DFT results

compound; functional; remark; result
double perovskite Ca3WO6(010) deposited on cubic Si(100), coincidence cell 4; r2SCAN+rVV10; -; "work of separation 1.60 J/m²; shortest distance across 1.65 Å; interface dipole -1.97 eV"
R-3c FeBO3(0001) on C2/c VS4(11-1); r2SCAN+rVV10; -; "work of separation 0.553 J/m²; shortest distance across 2.62 Å; interface dipole 1.10 eV"
Cmcm CsCuO(110) on R-3m Bi2GeTe4(0001); r2SCAN+rVV10; -; "work of separation 0.30 J/m²; shortest distance across 3.82 Å"
orthorhombic NiGe(101) deposited on cubic ThO2(111); r2SCAN+rVV10; this method failed a lab check: work of separation; work of separation 0.99 J/m²
hexagonal Ti(0001) deposited on tetragonal CuGaS2(110), coincidence cell 2; r2SCAN+rVV10; this method failed a lab check: work of separation; work of separation 2.97 J/m²
monoclinic BiSe2(100) deposited on cubic BAs(110); r2SCAN+rVV10; -; "work of separation 1.31 J/m²; shortest distance across 2.04 Å"
Re(0001) on top of PdCoO2(01−12) (delafossite type); r2SCAN+rVV10; this method failed its lab check; "work of separation 2.84 J/m²; work of adhesion (at most twice the metal's surface energy) 2.84 J/m²; contact angle 97 degrees"
rhombohedral LiPb(01-12) deposited on tetragonal Pt2Si(101); r2SCAN+rVV10; -; "work of separation 1.92 J/m²; shortest distance across 2.66 Å; contact potential -1.18 eV"